Simulation summary

RuY (space group P63/mmc) / r²SCAN+D3(BJ)-ATM / conventional cell volume 91.11 Å³ / number of atoms in the cell 4
WTaC2 (space group Pmm2) / revTPSS / conventional cell volume 43.33 Å³ / number of atoms in the cell 4
V2S3 (space group R-3c) / DFT-PBEsol / conventional cell volume (hexagonal axes) 448.6 Å³ / number of atoms in the cell 30
Ga2Ni3Se2 (space group R-3m) / DFT-r2SCAN / conventional cell volume (hexagonal axes) 320.5 Å³ / number of formula units Z 3
Cu2GeTe2S (space group Cmc21) / HSE06+D3 / conventional cell volume (Z = 4) 546.2 Å³ / volume per atom 22.76 Å³
MgSc2Fe (space group P4/mmm) / AM05 / conventional cell volume 75.42 Å³ / number of atoms in the cell 4
RbKF4 (space group Cmmm) / PET-MAD-S 1.6 (machine-learned potential) / conventional cell volume 214.0 Å³ / number of formula units Z 2
Zn3Cd2Se4Te (space group R3m) / DFT-PBEsol / conventional cell volume (hexagonal axes) 768.8 Å³ / number of formula units Z 3